## Ag1 Co2 F6 in P1̄
r2SCAN+U results
electrons per atom (filled shells, Ag 4d): 9.4
band centre from the valence band top (filled shells, Ag 4d): -2.28 eV
electrons per atom (filled shells, Co 3d): 7.1
band centre from the valence band top (filled shells, Co 3d): -2.51 eV
electrons per atom (filled shells, F 2p): 5.7
band centre from the valence band top (filled shells, F 2p): -4.02 eV

## amorphous indium zinc gallium tin oxide (In₀.₆₄Zn₀.₂₁Ga₀.₀₉Sn₀.₀₆O₁.₄₂₅)
r2SCAN+rVV10 results
remark: a learned potential made the glass
density: 6.557 g/cm³
Young's modulus: 114.776 GPa
mean coordination of the cations: 5.340
mean bond length: 2.111 Å
formation energy: -1.769 eV/atom

## Cr3 Mo2 V4 in P3̄m1
DFT (r2SCAN) results
unscreened plasma energy of free electrons: 4.36 eV
least unscreened plasma energy over polarisations: 4.19 eV
lowest plasmon: 10.63 eV
sunlight absorbed by an opaque piece: 37 %
daylight through a 10 nm film: 13 %
width of hyperbolic range: 0.00 eV

## ordered In₀.₂₅Ga₀.₇₅Sb₀.₅As₀.₅ in R3m
DFT (r2SCAN) results
lowest optical phonon at the zone centre (negative if imaginary): 37.41 cm⁻¹
mean lattice thermal conductivity at 300 K: 16.06 W/(m K)
lattice thermal conductivity across the c axis at 300 K: 17.43 W/(m K)
mean lattice thermal conductivity at 300 K with a single isotope of each element: 16.28 W/(m K)

## Au2 Pt1 Zn1 in P4mm, Al incorporated on the Zn sublattice (Al_Zn), 1 in 8
r2SCAN+rVV10 results
substitution energy: -0.94 eV

## Cu2 Ge1 S2 Se2 Zn1 in Pmn2₁
r2SCAN with spin–orbit coupling results
remark: The undoped crystal's own electrons and holes change the coefficient by 10 μV/K or more up to 10¹⁸ per cm³ at 600 K and up to 10¹⁹ at 900 K, and the second set's often at heavier doping and lower temperature too. Those values, of which some even have their sign reversed, hang on the gap, and on giving electrons and holes the same relaxation time. r2SCAN usually makes a gap too narrow. HSE06 gives these bands a gap of 1.45 eV
undoped conductivity over relaxation time (a, 600 K): 0.011 ×10¹⁸ per Ω m s
undoped conductivity over relaxation time (a, 900 K): 0.15 ×10¹⁸ per Ω m s
undoped conductivity over relaxation time (b, 600 K): 0.0064 ×10¹⁸ per Ω m s
undoped conductivity over relaxation time (b, 900 K): 0.082 ×10¹⁸ per Ω m s
undoped conductivity over relaxation time (c, 600 K): 0.0080 ×10¹⁸ per Ω m s
undoped conductivity over relaxation time (c, 900 K): 0.10 ×10¹⁸ per Ω m s

## Ag2 S6 Ta1 V2 in P1̄
DFT (r2SCAN) results
elastic constant (C45): 2.2 GPa
elastic constant (C46): 0.9 GPa
elastic constant (C56): -0.4 GPa

## Co1 Pd7 in Fm3̄m
r2SCAN with spin–orbit coupling results
orbital moments (spins along a, Co): 0.085 μB